DFT results

- NaNi2P2 (space group I4/mmm): PBE volume of the unit cell 139.6 Å³, number of formula units Z 2
- C8H10Br2Cl4N6O2Pd (space group P-1): r2SCAN+rVV10 volume of the unit cell (33 atoms) 433.9 Å³
- RbYCu2Sb2 (space group P-3m1): r²SCAN volume of the unit cell (Z = 1) 160.3 Å³
- Au (space group P6/mmm): PET-MAD-S 1.6 (machine-learned potential) volume of the unit cell 19.02 Å³, number of atoms in the cell 1, volume per atom 19.02 Å³
- FeTc3O12 (space group R-3c): r²SCAN volume of the unit cell (hexagonal axes) 1736 Å³, number of formula units Z 6
- Ga4TeSeS2 (space group Pm): PET-OMat-S+D3(BJ) (machine-learned potential) volume of the unit cell 196.3 Å³, number of formula units Z 1
- Ge4S7F2 (space group C2): r2SCAN+rVV10 volume of the unit cell (26 atoms) 585.0 Å³
- HfZrGa2 (space group C2): PET-MAD-S 1.6 (machine-learned potential) volume of the unit cell 602.6 Å³, number of formula units Z 8
- CaCl2F8 (space group P4/nbm): r²SCAN volume of the unit cell (Z = 2) 370.9 Å³
- TiFe2Ga (space group Fm-3m): MS2 volume of the unit cell (16 atoms) 191.4 Å³
- ScTiGe (space group I4/mmm): r²SCAN volume of the unit cell 224.4 Å³, number of formula units Z 4
- Y3RuAl3Si2 (space group P-62m): r²SCAN volume of the unit cell (Z = 1) 174.8 Å³